Computed values

Crystal & Symmetry & Theory & Remark & Result \\
\hline
ordered Sn0.5Ge0.5 & P6_3mc, hexagonal & PET-OMat-S (machine-learned potential) & - & conventional cell volume 120.3 Å³; number of atoms in the cell 4 \\
calcium aluminum selenide Ca2Al2Se5 & P-3m1, trigonal & DFT (LDA) & - & conventional cell volume (Z = 1) 222.4 Å³ \\
MnAlGeO5 & Pnnm & r²SCAN+U & - & conventional cell volume (Z = 4) 389.4 Å³ \\
ordered Cd0.5Zn0.5Se & P3m1, trigonal & DFT-PBEsol & - & conventional cell volume 202.4 Å³; number of atoms in the cell 8; volume per atom 25.31 Å³ \\
Sc-Zr compound ScZr2 & P6/mmm, hexagonal & DFT-PBEsol & - & conventional cell volume (3 atoms) 66.36 Å³ \\
barium palladium boride BaPd4B & Pnma, orthorhombic & DFT-PBEsol & - & conventional cell volume (Z = 4) 404.1 Å³ \\
hafnium titanium chromium nitride Hf3TiCrN4 & Cm, monoclinic & SevenNet-l3i5 (machine-learned potential) & - & conventional cell volume 213.6 Å³; number of formula units Z 2; volume per atom 11.86 Å³ \\
ruthenium iron silicide RuFeSi4 & P4/mmm, tetragonal & AM05 & - & conventional cell volume (Z = 1) 81.40 Å³ \\
Mn-Fe-Pt-Ni compound MnFePt3Ni3 & Pmm2, orthorhombic & DFT-PBEsol & - & conventional cell volume (8 atoms) 101.8 Å³; volume per atom 12.72 Å³ \\
platinum arsenide PtAs & P-3m1, trigonal & DFT-PBEsol & - & conventional cell volume (Z = 2) 76.64 Å³ \\
tantalum platinum silicide TaPtSi & Pnma, orthorhombic & DFT (r2SCAN) & - & conventional cell volume (12 atoms) 181.0 Å³ \\
iron diboride (FeB2) & Pnma, orthorhombic & DFT (r2SCAN) & - & conventional cell volume 85.14 Å³; number of atoms in the cell 12 \\
RbIrS2 & R-3m & PET-MAD-S 1.6 (machine-learned potential) & - & conventional cell volume (hexagonal axes, Z = 3) 253.3 Å³ \\
Mg-Y-Zn-Al compound MgY4Zn2Al & R-3m, rhombohedral & DFT (r2SCAN) & - & conventional cell volume (hexagonal axes, Z = 3) 579.0 Å³; volume per atom 24.13 Å³ \\
Mn-Co compound MnCo & P-6m2, hexagonal & PET-OMat-S (machine-learned potential) & - & conventional cell volume 20.75 Å³; number of formula units Z 1 \\
arsenic (As) & Cmce, orthorhombic & rev-vdW-DF2 & - & conventional cell volume (8 atoms) 183.8 Å³ \\
CaMgP2Se6 & R3, rhombohedral & r²SCAN+D3(BJ) & - & conventional cell volume (hexagonal axes) 758.0 Å³; number of atoms in the cell 30; volume per atom 25.27 Å³ \\
Mn2BiSb & P63/mmc & DFT (r2SCAN) & - & conventional cell volume 188.2 Å³; number of atoms in the cell 8; volume per atom 23.53 Å³ \\
ordered Hf0.5Zr0.5H2 & P4/mmm, tetragonal & PET-MAD-S 1.6 (machine-learned potential) & - & conventional cell volume 53.88 Å³; number of atoms in the cell 6; volume per atom 8.980 Å³ \\
barium metatantalate (BaTa2O6) & Fm-3m, cubic & DFT (r2SCAN) & - & conventional cell volume 507.6 Å³; number of formula units Z 4; volume per atom 14.10 Å³ \\
barium iron titanium oxide Ba2FeTiO6 & P4/mmm, tetragonal & r²SCAN+U & - & conventional cell volume (Z = 1) 126.2 Å³ \\
AuAsTe2 & P3m1, trigonal & SevenNet-0 (machine-learned potential) & doubtful: it relaxed to a cell whose proportions differ from the given one's by over 8% & conventional cell volume (4 atoms) 126.1 Å³; volume per atom 31.53 Å³ \\
Gd2S3-type yttrium(III) oxide & Pnma, orthorhombic & DFT-PBEsol & - & conventional cell volume 250.5 Å³; number of atoms in the cell 20 \\
Zr-Ni-In compound Zr6NiIn2 & P-62m, hexagonal & DFT-PBEsol & - & conventional cell volume (Z = 1) 187.8 Å³ \\